compound	space group	method	result
Hg2AsCl2	C2/m, #12	r²SCAN+rVV10	Cl 3p orbital occupancy per atom 5.7; normalized first moment of the occupied Cl 3p projected density of states about the VBM -1.84 eV
Ta2Fe5AlB2	P4/mbm, #127	r2SCAN	B 2p orbital occupancy per atom 2.7; centre of gravity of the occupied B 2p states with respect to the Fermi energy -4.33 eV
BaSrCu2As4	Amm2, #38	r2SCAN	As 4p orbital occupancy per atom 4.0; centre of gravity of the occupied As 4p states with respect to the Fermi energy -3.08 eV
InGaAl2O6	C2/c	r2SCAN	In 5s orbital occupancy per atom 0.6; normalized first moment of the occupied In 5s projected density of states about the VBM -5.17 eV; In 5p orbital occupancy per atom 0.7; normalized first moment of the occupied In 5p projected density of states about the VBM -3.44 eV; Ga 4s orbital occupancy per atom 0.5; normalized first moment of the occupied Ga 4s projected density of states about the VBM -5.81 eV
Y3Au3Sb4	I-43d, #220	r2SCAN	Sb 5p orbital occupancy per atom 3.8; normalized first moment of the occupied Sb 5p projected density of states about the VBM -2.68 eV
Na4Ge2Se5	P-1, #2	r²SCAN+rVV10	Ge 4s orbital occupancy per atom 1.3; normalized first moment of the occupied Ge 4s projected density of states about the VBM -8.89 eV; Ge 4p orbital occupancy per atom 2.4; Se 4p orbital occupancy per atom 4.8; normalized first moment of the occupied Se 4p projected density of states about the VBM -1.55 eV
Ca4In2Sn5	P2/m, #10	r2SCAN	Sn 5p orbital occupancy per atom 3.0; centre of gravity of the occupied Sn 5p states with respect to the Fermi energy -2.37 eV
Rb2Hf(PO4)2	P-3	r2SCAN	O 2p orbital occupancy per atom 5.1; normalized first moment of the occupied O 2p projected density of states about the VBM -2.40 eV
SrPdAgIn	R3m	r2SCAN	In 5p orbital occupancy per atom 2.6; centre of gravity of the occupied In 5p states with respect to the Fermi energy -2.28 eV
orthorhombic PbCl2	-	r²SCAN+rVV10	Pb 6s orbital occupancy per atom 2.0; normalized first moment of the occupied Pb 6s projected density of states about the VBM -5.63 eV; Pb 6p orbital occupancy per atom 1.2; Cl 3p orbital occupancy per atom 5.5; normalized first moment of the occupied Cl 3p projected density of states about the VBM -1.48 eV
C34H26	P-1, #2	r²SCAN+rVV10	C 2p orbital occupancy per atom 3.1; normalized first moment of the occupied C 2p projected density of states about the VBM -5.40 eV; H 1s orbital occupancy per atom 0.7; normalized first moment of the occupied H 1s projected density of states about the VBM -6.03 eV
LaScGa2Al2	P-3m1, #164	r2SCAN	Ga 4s orbital occupancy per atom 1.0; centre of gravity of the occupied Ga 4s states with respect to the Fermi energy -7.19 eV; Ga 4p orbital occupancy per atom 2.3; centre of gravity of the occupied Ga 4p states with respect to the Fermi energy -3.06 eV; Al 3p orbital occupancy per atom 2.1; centre of gravity of the occupied Al 3p states with respect to the Fermi energy -3.34 eV
Sr2PaScSb4	P2/m, #10	r²SCAN+rVV10	Pa 6d orbital occupancy per atom 3.0; Pa 5f orbital occupancy per atom 1.6; normalized first moment of the occupied Pa 5f projected density of states about the VBM -0.85 eV; Sc 3d orbital occupancy per atom 1.7; normalized first moment of the occupied Sc 3d projected density of states about the VBM -1.48 eV; Sb 5s orbital occupancy per atom 1.6
ZnSi23	Pm-3n	r2SCAN	Zn 3d orbital occupancy per atom 10; normalized first moment of the occupied Zn 3d projected density of states about the VBM -6.48 eV; Si 3p orbital occupancy per atom 2.8; normalized first moment of the occupied Si 3p projected density of states about the VBM -3.26 eV
Sc3Co2Ni	P4/mmm, #123	r2SCAN	Sc 3d orbital occupancy per atom 2.0; centre of gravity of the occupied Sc 3d states with respect to the Fermi energy -1.89 eV; Co 3d orbital occupancy per atom 7.9; centre of gravity of the occupied Co 3d states with respect to the Fermi energy -1.79 eV; Ni 3d orbital occupancy per atom 8.9; centre of gravity of the occupied Ni 3d states with respect to the Fermi energy -2.04 eV
Y2Co3Ni	R-3m, #166	r2SCAN	Y 4d orbital occupancy per atom 2.4; centre of gravity of the occupied Y 4d states with respect to the Fermi energy -2.40 eV; Co 3d orbital occupancy per atom 7.8; centre of gravity of the occupied Co 3d states with respect to the Fermi energy -2.28 eV; Ni 3d orbital occupancy per atom 8.9; centre of gravity of the occupied Ni 3d states with respect to the Fermi energy -1.84 eV